Computed values

B6P2AsSb3 [P3m1] by optPBE-vdW -> volume of the unit cell 187.6 Å³, number of formula units Z 1, volume per atom 15.63 Å³
PtSiZr [No. 216] by DFT (r2SCAN) -> volume of the unit cell 227.7 Å³, number of formula units Z 4
N2Ti3Zn [No. 194] by SG4 -> volume of the unit cell 139.9 Å³, number of formula units Z 2
NbO4Zr [No. 115] by DFT-PBEsol -> volume of the unit cell 64.07 Å³, number of atoms in the cell 6, volume per atom 10.68 Å³
Mn4N3 [No. 15] by DFT (r2SCAN) -> volume of the unit cell 285.0 Å³, number of formula units Z 4
Hf4Se3S [C2] by DFT-PBEsol -> volume of the unit cell 292.5 Å³, number of formula units Z 2
FMnO [No. 33] by r2SCAN+U -> volume of the unit cell 127.2 Å³, number of formula units Z 4
O6SnSr2Ti [No. 87] by SevenNet-l3i5+D3(BJ) (machine-learned potential) -> volume of the unit cell 254.7 Å³, number of atoms in the cell 20
aluminum tantalate [No. 109] by DFT-PBE -> volume of the unit cell (24 atoms) 254.5 Å³
BaLa3 [No. 123] by DFT (r2SCAN) -> volume of the unit cell 175.4 Å³, number of atoms in the cell 4, volume per atom 43.85 Å³
S6Sn2Zr [No. 163] by HSE06+D3 -> volume of the unit cell (Z = 2) 426.3 Å³
Mo2Nb [No. 227] by r2SCAN+rVV10 -> volume of the unit cell (24 atoms) 407.4 Å³, volume per atom 16.97 Å³
Ba2CrTaO6 [Fm-3m] by DFT (r2SCAN) -> volume of the unit cell 522.8 Å³, number of formula units Z 4
Cr3MnO8 [Cm] by DFT-PBEsol -> volume of the unit cell (24 atoms) 257.1 Å³
cesium cyanate [No. 46] by DFT (r2SCAN) -> volume of the unit cell (16 atoms) 341.3 Å³
GdFe4Sb12 [Im-3] by PBE+U -> volume of the unit cell 771.8 Å³, number of formula units Z 2
InAl3Ga2N6 [P1] by DFT (r2SCAN) -> volume of the unit cell 138.3 Å³, number of formula units Z 1
AgBi6Pt [No. 148] by r2SCAN+rVV10 -> volume of the unit cell (hexagonal axes) 679.7 Å³, number of atoms in the cell 24, volume per atom 28.32 Å³
AgCoCu2 [No. 166] by DFT-PBEsol -> volume of the unit cell (hexagonal axes, Z = 3) 151.1 Å³
diiron arsenide [No. 129] by vdW-DF-cx -> volume of the unit cell (6 atoms) 73.68 Å³
InGaS3 [R32] by MACE-MPA-0 (machine-learned potential) -> volume of the unit cell (hexagonal axes, Z = 6) 620.6 Å³, volume per atom 20.69 Å³
Mn4Cu3Al [Immm] by DFT-PBEsol -> volume of the unit cell 179.3 Å³, number of formula units Z 2, volume per atom 11.21 Å³
GeMgPbS4 [No. 82] by DFT (r2SCAN) -> volume of the unit cell (14 atoms) 335.3 Å³, volume per atom 23.95 Å³
Mg2O4Pt [No. 65] by MACE-MPA-0 (machine-learned potential) -> volume of the unit cell 161.2 Å³, number of formula units Z 2